Calculated properties

formula; space group; system; theory; remark; result
ε-Ti2N; P42/mnm; +2.4% biaxial strain in the (100) plane; hybrid DFT (HSE06); doubtful: the k-mesh, or the interpolation on it, may be too coarse; density of states within about 0.2 eV of the Fermi energy 0.361 states/eV per atom
Cu2GeS2Se; Imm2; +1% biaxial strain in the (001) plane, other dimensions held; DFT (r2SCAN); -; frequency of the lowest Γ-point optical mode (negative values denote imaginary frequencies) 68.87 cm^-1
SrGa2(P2O7)2; P-1; -; DFT (r2SCAN); -; calculated energy gap 5.51 eV
Si-ended W5Si3(110) (W5Si3 structure)/CuAu(101) interface; -; -; r2SCAN+rVV10; -; "work of separation 2.59 J/m2; work of adhesion (capped at twice the metal surface energy) 2.59 J/m2; equilibrium contact angle 33 degrees; interfacial separation 1.64 Å"
Pd7Sc3; C2/m; -; DFT (r2SCAN); -; "imaginary part of the dielectric constant due to interband transitions at 0.5 eV 49; imaginary part of the dielectric constant due to interband transitions at 0.75 eV 31; imaginary part of the dielectric constant due to interband transitions at 1 eV 19; imaginary part of the dielectric constant due to interband transitions at 1.25 eV 18; imaginary part of the dielectric constant due to interband transitions at 1.5 eV 18; imaginary part of the dielectric constant due to interband transitions at 2 eV 22"
MnSe4Zr; C2/m; at 600 K; r2SCAN+rVV10; -; "frequency below which phonons contribute 50% of κL in 100 nm grains 46 cm^-1; frequency below which phonons contribute 90% of κL in 100 nm grains 120 cm^-1"
Y6Bi2SbSe3; C2/m; -; r2SCAN+rVV10; -; density of states at the Fermi level with spin-orbit coupling 0.41 per eV per atom
Cr8LaSi8Th3; P4/mmm; (113) face; DFT (r2SCAN); -; WF 3.77 eV